When the 99Ru Mössbauer resonance in La5Ru2Au (I4/mcm) is calculated with r²SCAN, the Ru Mössbauer isomer shift with respect to ruthenium metal is 0.19 mm/s, the Ru quadrupole coupling constant is -0.32 mm/s, the EFG Vzz (Ru) is -4.15 ×10²¹ V/m² and the ruthenium electric field gradient (EFG) asymmetry parameter is 0.43.
When the 99Ru Mössbauer resonance in BaLaRu2Ge2 (P4mm) is calculated with r²SCAN, the Ru Mössbauer isomer shift with respect to ruthenium metal is -0.41 mm/s, the Ru quadrupole coupling constant is 0.47 mm/s, the EFG Vzz (Ru) is 6.01 ×10²¹ V/m² and the ruthenium electric field gradient (EFG) asymmetry parameter is 0.30.
We ran r²SCAN on the 99Ru Mössbauer spectrum of RuRh4In5 (P4/mmm) and found that its Ru Mössbauer isomer shift with respect to ruthenium metal is -0.80 mm/s, its Ru quadrupole coupling constant is 0.23 mm/s, its EFG Vzz (Ru) is 2.92 ×10²¹ V/m² and its ruthenium electric field gradient (EFG) asymmetry parameter is 0.00.